C3 U1 Zr2 in Immm was studied in a calculation of the electrons' pair interaction (RPA screening on LDA's bands), where its screened Coulomb repulsion μ equals 0.33.